First-principles data

hexagonal AsGaOSr (space group P63mc, hexagonal), at 300 K by DFT-r2SCAN → phonon thermal conductivity (κph) 8.7 W m⁻¹ K⁻¹, lattice contribution to thermal conductivity in the isotopically pure limit 8.8 W m⁻¹ K⁻¹, κ_lat (grain size 100 nm) 5.8 W m⁻¹ K⁻¹, lattice thermal diffusivity 4.9 mm²/s, ρc_v 1.79 MJ/(m³ K), heat-capacity-weighted anharmonic linewidth-to-frequency ratio in percent 0.92
NiAlCrO4 (space group P41), at 300 K by r2SCAN+U → a-axis phonon thermal conductivity κph 8.7 W m⁻¹ K⁻¹, lattice contribution to the b-axis thermal conductivity 8.7 W m⁻¹ K⁻¹, phonon thermal conductivity parallel to c 10 W m⁻¹ K⁻¹
cubic calcium scandate (space group Fd-3m, cubic), at 300 K by DFT-r2SCAN → phonon thermal conductivity (κph) 14 W m⁻¹ K⁻¹, lattice contribution to thermal conductivity in the isotopically pure limit 14 W m⁻¹ K⁻¹, κ_lat (grain size 100 nm) 8.2 W m⁻¹ K⁻¹, lattice thermal diffusivity 5.6 mm²/s, ρc_v 2.43 MJ/(m³ K), heat-capacity-weighted anharmonic linewidth-to-frequency ratio in percent 1.7
orthorhombic Ba2Ge2Se5 (space group Pnma, orthorhombic), at 300 K by r2SCAN+rVV10 → phonon thermal conductivity (κph) 0.97 W m⁻¹ K⁻¹, lattice contribution to thermal conductivity in the isotopically pure limit 1.0 W m⁻¹ K⁻¹, κ_lat (grain size 100 nm) 0.75 W m⁻¹ K⁻¹, lattice thermal diffusivity 0.72 mm²/s, ρc_v 1.36 MJ/(m³ K), heat-capacity-weighted anharmonic linewidth-to-frequency ratio in percent 2.0
monoclinic As3Ge2Si (space group C2/m, monoclinic), at 600 K by r2SCAN+rVV10 → phonon thermal conductivity (κph) 7.8 W m⁻¹ K⁻¹, lattice contribution to thermal conductivity in the isotopically pure limit 8.0 W m⁻¹ K⁻¹, κ_lat (grain size 100 nm) 4.6 W m⁻¹ K⁻¹, lattice thermal diffusivity 4.5 mm²/s, ρc_v 1.73 MJ/(m³ K), heat-capacity-weighted anharmonic linewidth-to-frequency ratio in percent 1.0
monoclinic Ba2Se3Y (space group C2/m, monoclinic), at 600 K by r2SCAN+rVV10 (remark: metallic, and in good metals electrons carry most of the heat; the lattice part leaves out scattering by electrons, so may be too high) → a-axis phonon thermal conductivity κph 2.9 W m⁻¹ K⁻¹, lattice contribution to the b-axis thermal conductivity 2.7 W m⁻¹ K⁻¹, phonon thermal conductivity parallel to c 2.7 W m⁻¹ K⁻¹
tetragonal sodium iron arsenide (space group P4/nmm, tetragonal), at 300 K by DFT-r2SCAN → a-axis phonon thermal conductivity κph 6.2 W m⁻¹ K⁻¹, lattice contribution to the b-axis thermal conductivity 6.2 W m⁻¹ K⁻¹, phonon thermal conductivity parallel to c 2.8 W m⁻¹ K⁻¹
rhombohedral CoO12P3TiZn (space group R3c, rhombohedral), at 300 K by r2SCAN+U → phonon thermal conductivity (κph) 1.9 W m⁻¹ K⁻¹, lattice contribution to thermal conductivity in the isotopically pure limit 1.9 W m⁻¹ K⁻¹, κ_lat (grain size 100 nm) 1.6 W m⁻¹ K⁻¹, lattice thermal diffusivity 0.81 mm²/s, ρc_v 2.29 MJ/(m³ K), heat-capacity-weighted anharmonic linewidth-to-frequency ratio in percent 4.1
tetragonal AGGS (space group I-4, tetragonal), at 600 K by DFT-r2SCAN → a-axis phonon thermal conductivity κph 1.2 W m⁻¹ K⁻¹, lattice contribution to the b-axis thermal conductivity 1.2 W m⁻¹ K⁻¹, phonon thermal conductivity parallel to c 1.3 W m⁻¹ K⁻¹
monoclinic Ba6PdSe5 (space group C2/m, monoclinic), at 300 K by r2SCAN+rVV10 → a-axis phonon thermal conductivity κph 4.8 W m⁻¹ K⁻¹, lattice contribution to the b-axis thermal conductivity 4.3 W m⁻¹ K⁻¹, phonon thermal conductivity parallel to c 4.7 W m⁻¹ K⁻¹
monoclinic CuMg2O8V2 (space group P21/c, monoclinic), at 300 K by DFT-r2SCAN → a-axis phonon thermal conductivity κph 6.2 W m⁻¹ K⁻¹, lattice contribution to the b-axis thermal conductivity 6.4 W m⁻¹ K⁻¹, phonon thermal conductivity parallel to c 5.8 W m⁻¹ K⁻¹
monoclinic AgCsS3Te (space group P21/c, monoclinic), at 300 K by r2SCAN+rVV10 → phonon thermal conductivity (κph) 0.62 W m⁻¹ K⁻¹, lattice contribution to thermal conductivity in the isotopically pure limit 0.63 W m⁻¹ K⁻¹, κ_lat (grain size 100 nm) 0.52 W m⁻¹ K⁻¹, lattice thermal diffusivity 0.46 mm²/s, ρc_v 1.35 MJ/(m³ K), heat-capacity-weighted anharmonic linewidth-to-frequency ratio in percent 4.9
HoScO3 (space group Pnma), at 300 K by DFT-r2SCAN → phonon thermal conductivity (κph) 2.7 W m⁻¹ K⁻¹, lattice contribution to thermal conductivity in the isotopically pure limit 2.7 W m⁻¹ K⁻¹, κ_lat (grain size 100 nm) 2.1 W m⁻¹ K⁻¹, lattice thermal diffusivity 1.0 mm²/s, ρc_v 2.70 MJ/(m³ K), heat-capacity-weighted anharmonic linewidth-to-frequency ratio in percent 4.2
tetragonal AlBiCo2Nb2 (space group I-42d, tetragonal), at 600 K by DFT-r2SCAN → a-axis phonon thermal conductivity κph 6.2 W m⁻¹ K⁻¹, lattice contribution to the b-axis thermal conductivity 6.2 W m⁻¹ K⁻¹, phonon thermal conductivity parallel to c 4.7 W m⁻¹ K⁻¹
tetragonal Se4TeZn5 (space group I-4m2, tetragonal), at 300 K by DFT-r2SCAN → phonon thermal conductivity (κph) 11 W m⁻¹ K⁻¹, lattice contribution to thermal conductivity in the isotopically pure limit 12 W m⁻¹ K⁻¹, κ_lat (grain size 100 nm) 5.4 W m⁻¹ K⁻¹, lattice thermal diffusivity 6.9 mm²/s, ρc_v 1.66 MJ/(m³ K), heat-capacity-weighted anharmonic linewidth-to-frequency ratio in percent 1.0
tetragonal GaInTe4Zn (space group I-4, tetragonal), at 300 K by r2SCAN+rVV10 → a-axis phonon thermal conductivity κph 4.7 W m⁻¹ K⁻¹, lattice contribution to the b-axis thermal conductivity 4.7 W m⁻¹ K⁻¹, phonon thermal conductivity parallel to c 3.7 W m⁻¹ K⁻¹